{"compound": "ordered Ga0.75Al0.25N", "space_group": "Pm, no. 6", "method": "G0W0 from r²SCAN", "calculated excess of the least direct gap over the band gap by G0W0, before the exciton [eV]": 0.00}
{"compound": "Ba2Si(BF4)2F6", "space_group": "R3", "method": "G0W0 from r²SCAN", "calculated excess of the least direct gap over the band gap by G0W0, before the exciton [eV]": 0.01}